First-principles data

crystalline PdTc/a-Al2O3 interface, with 2 O/nm² at the interface by r²SCAN (remark: a learned potential made the glass; this method failed its lab check) => Φ_m,eff 5.225 eV
crystalline Zr3VN4/a-HfO2 interface, with 2 O/nm² at the interface by r²SCAN (remark: a learned potential made the glass; this method failed its lab check) => Φ_m,eff 3.840 eV
Sr3Pt/a-Al2O3 interface by r²SCAN (remark: a learned potential made the glass; this method failed a lab check: effective work function on HfO₂) => Φ_m,eff 3.15 eV
largely disordered RuZr/a-Al2O3 interface, with 4.5 O/nm² at the interface by r²SCAN (remark: a learned potential made the glass; this method failed its lab check) => Φ_m,eff 3.734 eV
Cr3Hf/a-ZrO2 interface by r²SCAN (remark: a learned potential made the glass; this method failed a lab check: effective work function on HfO₂) => Φ_m,eff 3.838 eV
AuMo/a-Al2O3 interface by r²SCAN (remark: a learned potential made the glass; this method failed a lab check: effective work function on HfO₂) => Φ_m,eff 4.46 eV
crystalline Rh3Zr/a-Al2O3 interface, with 2 O/nm² at the interface by r²SCAN (remark: a learned potential made the glass; this method failed its lab check) => Φ_m,eff 4.698 eV
largely disordered RuZr/a-HfSiO4 interface, with 2 O/nm² at the interface by r²SCAN (remark: a learned potential made the glass; this method failed its lab check) => Φ_m,eff 4.145 eV
largely disordered LaRu on amorphous HfO2 with 7 O/nm² between them by r²SCAN (remark: a learned potential made the glass; this method failed its lab check) => Φ_m,eff 3.392 eV
Ru3Os/a-HfO2 interface by r²SCAN (remark: a learned potential made the glass; this method failed a lab check: effective work function on HfO₂) => Φ_m,eff 4.44 eV
crystalline Re3W/a-HfO2 interface, with 4.5 O/nm² at the interface by r²SCAN (remark: a learned potential made the glass; this method failed its lab check) => Φ_m,eff 4.511 eV